Formula, Symmetry, Method, Result
trigonal ZnInON, P3m1, r²SCAN, volume of the conventional unit cell (Z = 1) 55.60 Å³; volume per atom 13.90 Å³
Sr8RuIrO12, R-3, r²SCAN, "volume of the conventional unit cell (hexagonal axes, Z = 3) 983.8 Å³; volume per atom 14.91 Å³"
orthorhombic K₂TaNbO₆, Imm2, MACE-MPA-0 (machine-learned potential), volume of the conventional unit cell 268.1 Å³; number of formula units Z 2
BaSrTiPbO6, Cm, MACE-MPA-0 (machine-learned potential), volume of the conventional unit cell (20 atoms) 283.8 Å³
monoclinic Ag₃SnF₇, Cm, GGA-PBEsol, volume of the conventional unit cell 312.6 Å³; number of formula units Z 2
monoclinic Y₃AlN₄, Pm, r²SCAN, volume of the conventional unit cell 125.4 Å³; number of formula units Z 1; volume per atom 15.67 Å³
wurtzite HgSe, -, LDA, volume of the conventional unit cell 115.5 Å³; number of formula units Z 2
tetragonal AlSbO₄, I4₁md, r²SCAN, volume of the conventional unit cell 245.0 Å³; number of atoms in the cell 24; volume per atom 10.21 Å³
orthorhombic Sr₂YAlO₅, Pbcm, r2SCAN+rVV10, volume of the conventional unit cell (36 atoms) 480.6 Å³
monoclinic Li₂PbZnO₄, P2/m, r²SCAN, volume of the conventional unit cell (8 atoms) 84.48 Å³; volume per atom 10.56 Å³
cubic HfZrMoZn, F4̄3m, GGA-PBEsol, volume of the conventional unit cell 285.6 Å³; number of atoms in the cell 16; volume per atom 17.85 Å³
Pt5Al6, Immm, LDA, volume of the conventional unit cell 323.8 Å³; number of atoms in the cell 22
tetragonal Sb₃Cl₁₄Br, I4/m, r²SCAN, volume of the conventional unit cell (Z = 2) 1080 Å³; volume per atom 29.99 Å³
monoclinic Mg₅Ag₂Ga₂, C2/m, r²SCAN, volume of the conventional unit cell 347.6 Å³; number of formula units Z 2
GeSi2N4, Pm, MACE-MPA-0 (machine-learned potential), volume of the conventional unit cell (14 atoms) 157.3 Å³
L12 TiNi₃, -, EAM (force field), volume of the conventional unit cell (Z = 1) 48.80 Å³
Bi2O2S, I4/mmm, SevenNet-0 (machine-learned potential), volume of the conventional unit cell (10 atoms) 181.1 Å³
zinc-blende CdS, F-43m, PBEsol+D3, volume of the conventional unit cell 195.2 Å³; number of atoms in the cell 8
orthorhombic Sc₃Mn, Cmcm, r²SCAN, volume of the conventional unit cell 355.8 Å³; number of atoms in the cell 16; volume per atom 22.24 Å³
trigonal W₃RuN₄, P3m1, r²SCAN, volume of the conventional unit cell 93.16 Å³; number of atoms in the cell 8; volume per atom 11.65 Å³
TaMo2N3, R32, r2SCAN+rVV10, volume of the conventional unit cell (hexagonal axes) 185.6 Å³; number of atoms in the cell 18
PbZrS3, Pnma, r²SCAN, volume of the conventional unit cell 492.6 Å³; number of atoms in the cell 20
orthorhombic WV₃C₄, Amm2, r²SCAN, volume of the conventional unit cell (Z = 2) 187.3 Å³
rhombohedral Ir₂Ag₃, R3̄m, SevenNet-l3i5 (machine-learned potential), volume of the conventional unit cell (hexagonal axes) 246.9 Å³; number of atoms in the cell 15